Pb₅Sn₃ (#215) by DFT-HSE06 → unit-cell volume 313.9 Å³, number of formula units Z 1